Compound & Symmetry & Functional & GaSe–GaTe mixing energy (R3m endmembers as reference) [meV/atom] \\
\hline
Ga$_2$TeSe & Pm & optB88-vdW & 12.66 \\